Computed values

formula & space group & theory & average distance from the Hg site to its 4 nearest neighbors [Å] \\
\hline
ordered Cd$_{0.625}$Hg$_{0.375}$S$_{0.875}$Te$_{0.125}$ & Cm, no. 8 & HSE06 & 2.597 \\